Computed values

1. orthorhombic Ba3P4(100) covered by cubic HfO2(111): r2SCAN+rVV10 with HSE06 band edges valence band offset of the film with respect to the substrate -4.00 eV, conduction band offset of the film with respect to the substrate 0.36 eV